Bi2Al4O9 (Pbam), Fe on Al's site, site 4e at 0 0 0.26 by r2SCAN with HSE06 band edges → zero phonon line (electron capture at charge +1) 2.82 eV, relaxation energy (electron capture at charge +1) 1.14 eV, mean phonon energy (electron capture at charge +1) 78 meV, lower bound on the Huang Rhys factor (electron capture at charge +1) 14.6, emission peak if radiative (electron capture at charge +1) 1.68 eV
Sr2Si5N8 (Pmn21, No. 31) by r²SCAN → rms displacement at 298 K (N, a) 0.081 Å, rms displacement at 298 K (N, b) 0.074 Å, rms displacement at 298 K (N, c) 0.081 Å
intermetallic Mg2ZrCo (P4mm, No. 99) by r²SCAN → electrons per atom (filled shells, Zr 4d) 3.4, band centre from the Fermi level (filled shells, Zr 4d) -1.83 eV, electrons per atom (filled shells, Co 3d) 7.9, band centre from the Fermi level (filled shells, Co 3d) -2.20 eV
P6/mmm YSi2(10-11) on Pnma YScO3(100) by r2SCAN+rVV10 (remark: this method failed a lab check: work of separation) → work of separation 1.36 J/m²
Mn4GaSiC2 (P-6m2, No. 187) by r²SCAN → interband ε2 (0.5 eV) 35, interband ε2 (0.75 eV) 36, interband ε2 (1 eV) 28, interband ε2 (1.25 eV) 23, interband ε2 (1.5 eV) 23, interband ε2 (2 eV) 30
Cs3HgCl5 (Pnma), (010) surface, ending in Cs over Cl, from the bulk band edges by r2SCAN+rVV10 → surface ionization energy 5.24 eV
D03 Fe3Ga (Fm-3m, No. 225) by r2SCAN+DMFT at 600 K with a fixed double counting, paramagnetic → paramagnet's gap by DMFT 0.0 eV, largest instantaneous local moment along one axis by DMFT 2.62 μB, paramagnet's largest lasting local moment along one axis by DMFT 2.32 μB
Zr2SiN4 (I41/amd, No. 141) by r²SCAN → energy of formation -1.48 eV/atom
indium niobate (Pnc2, No. 30), n-type carriers by r2SCAN+SOC → Seebeck coefficient at 300 K (doping 1e+18 per cm³) -737 μV/K, Seebeck coefficient at 300 K (doping 1e+19 per cm³) -539 μV/K, Seebeck coefficient at 300 K (doping 1e+20 per cm³) -343 μV/K, Seebeck coefficient at 300 K (doping 1e+21 per cm³) -162 μV/K
sodium magnesium indium bromide NaMgInBr6 (P-31c, No. 163) by HSE06 → theoretical band gap 3.87 eV
Pr2O2(CO3) (Cmcm, No. 63) by r²SCAN (remark: 4f levels left out) → theoretical least direct gap 4.34 eV
V9Ga2Sn (Pmmm) by r²SCAN → electrons per atom (filled shells, Sn 5s) 1.3, band centre from the Fermi level (filled shells, Sn 5s) -8.73 eV, electrons per atom (filled shells, Sn 5p) 3.2, band centre from the Fermi level (filled shells, Sn 5p) -3.51 eV
intermetallic Au7Ag (Fm-3m, No. 225) by EAM (force field) → volume 16.9 Å³/atom
SrPbFeNbO6 (F-43m, No. 216) by SCAN (remark: not the ground state) → net moment 0.50 μB/atom
gallium tin selenide GaSnSe3 (P-31m, No. 162) by HSE12s → theoretical band gap 0.56 eV
CsPbO6I (P312), at 5 GPa by PBEsol (remark: without LO-TO splitting) → top optical phonon 674 cm-1
C10H12Br2CuN4O2 (P-1, No. 2) by r2SCAN+rVV10 (remark: without LO-TO splitting) → top optical phonon 3217 cm-1
chromium hafnium carbide Cr2Hf2C3 (C2/m, No. 12) by r²SCAN → lattice constant a 10.70 Å, lattice constant b 3.106 Å, lattice constant c 5.201 Å, density 10.19 g/cm³, mean distance to the nearest neighbour 2.037 Å, β of the conventional cell 110.4 °
monoclinic Y2O3 (C2/m), at 20 GPa by DD-RSH-CAM → theoretical band gap 7.13 eV; vs experiment: Y2O3 (Ia-3) at ambient pressure: band gap 5.6 eV (approximate value)
Mg4Te3S (Pmm2), electrons by HSE06+SOC → Seebeck coefficient at 600 K (doping 1e+18 per cm³) -412 μV/K, Seebeck coefficient at 600 K (doping 1e+19 per cm³) -221 μV/K, Seebeck coefficient at 600 K (doping 1e+20 per cm³) -78 μV/K
AgCd2GaSe4 (Pm) by HSE06+SOC → undoped carriers of each sign (300 K) 2.7e+18 per cm³, undoped carriers of each sign (600 K) 1.1e+19 per cm³, undoped carriers of each sign (900 K) 2.3e+19 per cm³
sodium tripolyphosphate (C2/c, No. 15) by r²SCAN → electron Frohlich coupling 4.63, electron polaron binding 195 meV, electron polaron mass 1.7 m_e, mean longitudinal polar phonon 39 meV
Al4NP2Sb (P3m1, No. 156) by LDA → density of states within about 0.2 eV of the Fermi level 0.108 states/eV per atom
rubidium silver chromium chloride Rb2AgCrCl6 (Fm-3m, No. 225) by r2SCAN+U+rVV10 → mean Bader basin volume (Rb) 27.4 Å³, mean Bader basin volume (Ag) 17.5 Å³, mean Bader basin volume (Cr) 9.2 Å³, mean Bader basin volume (Cl) 28.3 Å³
CuSnH2F8 (P-1, No. 2) by r2SCAN+rVV10 → energy above hull 69 meV/atom, cohesive energy 3.71 eV/atom, density 4.17 g/cm³, formation energy with spin-orbit coupling -2.096 eV/atom
C8H12O2 (P21, No. 4) by r2SCAN+rVV10 shifted to the HSE06 gap → refractive index at 589 nm (at 25° from c) 1.57, refractive index at 589 nm (along b) 1.65, refractive index at 589 nm (at 37° from a) 1.84
Ti5Sb3S (P63/mcm, No. 193) by r²SCAN → reflectance (450 nm) 43 %, reflectance (550 nm) 47 %, reflectance (633 nm) 51 %, reflectance (650 nm) 51 %
calcium silver telluride CaAg2Te2 (P-3m1, No. 164) by r²SCAN → density 6.15 g/cm³, energy above competing phases 15 meV/atom, cohesive energy 3.29 eV/atom
thallium indium gallium iodide Tl2InGaI4 (P2/m, No. 10) by r2SCAN+rVV10 → energy above hull 76 meV/atom, cohesive energy 2.55 eV/atom, density 5.74 g/cm³, formation energy with spin-orbit coupling -0.479 eV/atom
platinum zinc germanide PtZnGe (P4/nmm, No. 129) by r²SCAN → electrons per atom (filled shells, Ge 4p) 2.7, band centre from the Fermi level (filled shells, Ge 4p) -4.19 eV
dititanium nitride (R-3m, No. 166) by r²SCAN → unscreened plasma energy of free electrons 3.34 eV, least unscreened plasma energy over polarisations 2.13 eV, lowest plasmon 14.37 eV, sunlight absorbed by an opaque piece 45 %, daylight through a 10 nm film 26 %, width of hyperbolic range 0.00 eV
cristobalite-like germanium diselenide (I-42d, No. 122), vanadium-for-Ge substitution by HSE06 → zero phonon line (electron capture at charge 0) 1.39 eV, relaxation energy (electron capture at charge 0) 0.36 eV, mean phonon energy (electron capture at charge 0) 27 meV, lower bound on the Huang Rhys factor (electron capture at charge 0) 13.3, classical barrier to nonradiative capture (electron capture at charge 0) 0.75 eV, emission peak if radiative (electron capture at charge 0) 1.03 eV